DFT results

Q: What does r²SCAN give for an Y_K center in potassium copper hydride (KCuH₃) [I4/mcm, #140] (1 in 8)?
A: The substitution energy is -2.3 eV.